First-principles data

Q: What does r2SCAN give for TaPd8Al2 in C2/m?
A: The nearest neighbours (Pd–Al) is 2.51 Å and the nearest neighbours (Ta–Pd) is 2.64 Å.

Q: What does r2SCAN+rVV10 give for Cs3K3CaBr8 in R-3m?
A: The volume is 41.9 Å³ per atom.

Task: estimate the r2SCAN+rVV10 result for Pnma PtSi(011) on P63/mmc BN(0001).
Answer: shortest distance across 3.27 Å and interface dipole 0.61 eV

Task: estimate the r2SCAN result for Pd4Pt5Al4 in I4/m.
Answer: nearest neighbours (Pt–Al) 2.52 Å and nearest neighbours (Pd–Al) 2.55 Å

Task: estimate the r2SCAN result for trigonal CrMgRbCl6 in P312 (magnetic moments reversed on every other (10-11) plane).
Answer: density 2.454 g/cm³ and mean distance to the nearest neighbour 2.476 Å

Task: estimate the MACE-MPA-0 (machine-learned potential) result for Ti2WNbRu4 in P4/mmm (remark: doubtful: the cell is unstable against strain in DFT).
Answer: bulk modulus 219 GPa

Task: estimate the HSE06 result for trigonal Bi2LaLi3 in P-3m1.
Answer: electronic permittivity 14.6, refractive index 3.82, birefringence 0.027, reflectance below the gap 0.342 and electronic polarisability 28.9 Å³ per formula unit

Task: estimate the r2SCAN+U result for tetragonal ReFeBa2O6 in I4/mmm.
Answer: log moment slope with log volume -0.06

Q: What does HSEsol give for a (110) film of MgNbCo2 (about 11 Å thick, with In for the outermost Mg) (remark: doubtful)?
A: The work function is 4.50 eV.

Q: What does r2SCAN give for a neutral Sn vacancy in Y3CuSnS7 in P63 (Sn-rich)?
A: The change of net moment is 0.0 μB.

Q: What does r2SCAN+rVV10 give for triclinic C12H12N2O16Yb2 in P-1?
A: The mean Bader basin volume (N) is 10.5 Å³, the mean Bader basin volume (H) is 4.6 Å³, the mean Bader basin volume (Yb) is 11.8 Å³, the mean Bader basin volume (C) is 5.9 Å³ and the mean Bader basin volume (O) is 15.6 Å³.

Q: What does Meep, on r2SCAN give for rhombohedral Cu3Li2Ge in R-3m?
A: The wire-grid extinction ratio at 248 nm is 17.2 dB and the wire-grid transmittance at 248 nm is 42 %.

Task: estimate the r2SCAN result for Ca2Ir2Si2B in C2/m.
Answer: nearest neighbours (Ir–B) 1.93 Å, nearest neighbours (Ir–Si) 2.39 Å and nearest neighbours (Ca–B) 2.72 Å

Q: What does r2SCAN+SOC give for negative charge carriers (e⁻) in orthorhombic Rh2O3 in Pbcn (remark: The undoped crystal's own electrons and holes change the coefficient by 10 μV/K or more up to 10¹⁹ per cm³ at 900 K, and the second set's often at heavier doping and lower temperature too. Those values hang on the gap, and on giving electrons and holes the same relaxation time. r2SCAN usually makes a gap too narrow. HSE06 gives these bands a gap of 2.53 eV)?
A: The Seebeck coefficient at 900 K (doping 1e+18 per cm³) is -430 μV/K, the Seebeck coefficient at 900 K (doping 1e+19 per cm³) is -552 μV/K, the Seebeck coefficient at 900 K (doping 1e+20 per cm³) is -382 μV/K and the Seebeck coefficient at 900 K (doping 1e+21 per cm³) is -196 μV/K.

Q: What does r2SCAN+U give for monoclinic MnAl2Sb2P6O24 in P21/c?
A: The magnetisation is 0.14 T.

Q: What does r2SCAN+rVV10 give for NbN(100) [Fm-3m] on KAs(001) [P212121]?
A: The shortest distance across is 2.69 Å and the interface dipole is 1.83 eV.